First-principles data

AgCuAl (space group P3m1) by EAM (force field) → unit-cell volume 46.09 Å³, number of formula units Z 1
Ca2Sr2Sb2O (space group Imm2) by r2SCAN meta-GGA → unit-cell volume 397.1 Å³, number of formula units Z 2, volume per atom 28.37 Å³